Within r²SCAN, Al1 Ga3 Ni4 Y2 [P-4m2, No. 115] is found to have a cell volume of 160.3 Å³, a number of formula units Z of 1 and a volume per atom of 16.03 Å³.
C3 Ge2 Si4 Ta1 [P3m1, No. 156] was studied in GFN1-xTB (tight binding), where its unit cell volume (10 atoms) equals 145.6 Å³.
K2 Ni2 O6 Te1 [C2/m, No. 12] was studied in r2SCAN+U, where its cell volume (Z = 2) equals 298.3 Å³.
ordered Si2Sn0.5Ge0.5C [Pm, No. 6] was studied in PBE+D3(BJ), where its unit cell volume (8 atoms) equals 133.4 Å³ and its volume per atom equals 16.67 Å³.
In1 K1 Te2 [I4/mcm, No. 140] was studied in PET-OMat-S (machine-learned potential), where its volume of the unit cell (16 atoms) equals 583.5 Å³.
CsRbAgSb [P21/m] was studied in GGA-PBEsol, where its conventional cell volume (Z = 2) equals 306.8 Å³.
Be1 Pt2 [Cmcm, No. 63] was studied in GGA-PBEsol, where its cell volume V equals 151.2 Å³, its number of formula units Z equals 4 and its volume per atom equals 12.60 Å³.
Within r²SCAN, NiGa2Se4 [P-3m1] is found to have a unit cell volume (7 atoms) of 163.0 Å³.
Ge1 Hf2 O8 Ti1 [P2, No. 3] was studied in PET-OMat-S (machine-learned potential), where its unit cell volume (12 atoms) equals 152.8 Å³.
Within r²SCAN, As1 Bi1 Ru1 [P2_1/c, No. 14] is found to have a cell volume (12 atoms) of 254.8 Å³.
Within r²SCAN, Bi1 F1 Mn1 Sr1 [P4/nmm, No. 129] is found to have a unit-cell volume of 184.5 Å³, a number of atoms in the cell of 8 and a volume per atom of 23.06 Å³.
Within vdW-DF-cx, tripotassium arsenide [P6_3/mmc, No. 194] is found to have a cell volume (Z = 2) of 294.2 Å³.
2H-zinc(II) sulfide was studied in SCAN, where its cell volume V (4 atoms) equals 77.35 Å³.
Within rVV10, Nb1 Te6 Ti2 [C2/m, No. 12] is found to have a unit cell volume of 516.0 Å³, a number of atoms in the cell of 18 and a volume per atom of 28.66 Å³.
Within GGA-PBEsol, Sn1 Ti1 [P6_3/mmc, No. 194] is found to have a unit cell volume of 195.8 Å³ and a number of formula units Z of 4.
Mo5 Nb4 Ti1 [P4/mmm, No. 123] was studied in GAM, where its cell volume V (10 atoms) equals 166.9 Å³.
Within r2SCAN+SOC, Cd1 Pb1 Se2 [Pmc2_1, No. 26] is found to have a volume of the unit cell (Z = 2) of 266.0 Å³.
Within HSE, ZnInGaTeS3 [P1] is found to have a volume of the unit cell of 176.5 Å³ and a number of formula units Z of 1.
Within MACE-MPA-0 (machine-learned potential), Co1 N2 Sn2 [I4/mmm, No. 139] (remark: doubtful: it relaxed to a cell whose proportions differ from the given one's by over 8%) is found to have a volume of the unit cell of 133.2 Å³ and a number of atoms in the cell of 10.
NbTa3C2 [C2/m] was studied in GGA-PBEsol, where its unit cell volume (24 atoms) equals 328.2 Å³.
F6 Rb2 Se1 [P-3m1, No. 164] was studied in r²SCAN, where its unit cell volume equals 148.9 Å³ and its number of formula units Z equals 1.
Ag1 Au2 Sn1 [P-6m2, No. 187] was studied in r²SCAN, where its conventional cell volume equals 86.92 Å³, its number of atoms in the cell equals 4 and its volume per atom equals 21.73 Å³.
C2 K2 N7 Na3 [P1, No. 1] was studied in r²SCAN, where its volume of the unit cell equals 211.1 Å³ and its number of formula units Z equals 1.
Br2 Li1 Rb1 [R-3m, No. 166] was studied in r²SCAN, where its volume of the unit cell (hexagonal axes) equals 358.9 Å³ and its number of formula units Z equals 3.